Calculated properties

## Ba2LaAuO6 (space group Fm-3m)
DFT-r2SCAN results
volume of the conventional unit cell (40 atoms): 636.4 Å³